[r2SCAN, harmonic, at constant volume] MgCo2B2 in I4/mmm: harmonic heat capacity at 298 K by r2SCAN = 94.5 J/(mol K)
[r2SCAN, harmonic, at constant volume] K2W3O12Te in P2_1/c, monoclinic: harmonic heat capacity at 298 K by r2SCAN = 342 J/(mol K)
[r2SCAN+rVV10, harmonic, at constant volume] BiHgLi6 in R-3m, rhombohedral: harmonic heat capacity at 298 K by r2SCAN = 177.6 J/(mol K)
[r2SCAN, harmonic, at constant volume] beryllium arsenide (Be3As2) in I-42d, tetragonal: harmonic heat capacity at 298 K by r2SCAN = 100.5 J/(mol K)